{"formula": "SrMgRu2O8 (strontium magnesium ruthenium oxide)", "sg": "P-3m1, #164", "case": "ruthenium-99 Mössbauer spectra", "xc": "r2SCAN", "isomer shift against Ru metal (Ru) [mm/s]": 0.46, "quadrupole coupling (Ru) [mm/s]": 0.32, "field gradient Vzz (Ru) [×10²¹ V/m²]": 4.18, "field gradient's asymmetry (Ru)": 0.02}
{"formula": "BaRuSi", "sg": "Cmcm", "case": "99Ru Mössbauer spectrum", "xc": "r2SCAN+rVV10", "isomer shift against Ru metal (Ru) [mm/s]": -0.33, "quadrupole coupling (Ru) [mm/s]": 0.77, "field gradient Vzz (Ru) [×10²¹ V/m²]": 9.95, "field gradient's asymmetry (Ru)": 0.06}
{"formula": "intermetallic Sc2RuGa3", "sg": "P6_3/mmc, #194", "case": "ruthenium-99 Mössbauer spectra", "xc": "r2SCAN", "isomer shift against Ru metal (Ru) [mm/s]": -0.31, "field gradient's asymmetry (Ru)": 0.00}
{"formula": "intermetallic WCr4Ru", "sg": "F-43m, #216", "case": "ruthenium-99 Mössbauer spectra", "xc": "r2SCAN", "isomer shift against Ru metal (Ru) [mm/s]": -0.06, "quadrupole coupling (Ru) [mm/s]": 0.00}